Simulation summary

Formula	Symmetry	Functional	Result
MgOsYLu	F4̄3m	PET-MAD-S 1.6 (machine-learned potential)	cell volume (Z = 4) 341.2 Å³
Zn₂Fe	Cmcm	DFT-r2SCAN	cell volume V 157.0 Å³; number of atoms in the cell 12; volume per atom 13.08 Å³
Hf2PbSi3N8	Pm	SevenNet-l3i5 (machine-learned potential)	volume of the unit cell 189.8 Å³; number of atoms in the cell 14; volume per atom 13.56 Å³
MgI₂ (magnesium diiodide)	P6₃mc	PBEsol+D3	volume of the unit cell 199.8 Å³; number of atoms in the cell 6